Computed values

At the PET-OMat corrected by r²SCAN, by thermodynamic integration level, Li3TbBi2 [P-3m1] shows a T_melt (ML potential + DFT correction) of 1432 K, an enthalpy of fusion from a DFT-corrected potential of 90.6 kJ/mol and a volume change on melting (DFT-corrected potential) of 10.0 %.